Q: What does r2SCAN give for MgO [Ibam]?
A: The average self-force constant of Mg is 208 N/m and the average self-force constant of O is 209 N/m.